Simulation summary

Crystal, Symmetry, Case, Theory, PBE energy relative to the mixture of competing phases [meV per atom]
Cu₂MgO₄, Fd3̄m, compare: mixture, PBE against the same mixture, 107
Y₃Ag₃Sn₂Se₈, R3̄m, compare: mixture, PBE against the same mixture, 51
NaCo(CO₃)₂, R3̄, compare: mixture, PBE against the same mixture, 16
NiZnGe, F4̄3m, compare: mixture, PBE against the same mixture, 53
RbCu₂Br₃, Cmcm, compare: mixture, PBE against the same mixture, 3
PtO, P42/mmc, compare: mixture, PBE against the same mixture, 155
VWC₂, P6₃/mmc, compare: mixture, PBE against the same mixture, 36